Calculations on orthorhombic InLuO3 (space group Ibca, no. 73) with DFT-r2SCAN yield an elastic shear modulus of 64 GPa and an E of 170 GPa.